Calculated properties

r²SCAN+rVV10 predicts that OsOBrCl in Imm2, orthorhombic has an electron effective mass along the b axis of 0.11 m_0, a me* along a of 11 m_0 and an electron m* (∥ c) of 13 m_0.

r²SCAN+rVV10 predicts that C₆H₆NO₈PrS in P1̄, triclinic (remark: 4f levels left out) has an E above hull of 206 meV/atom and a density of 2.74 g/cm3.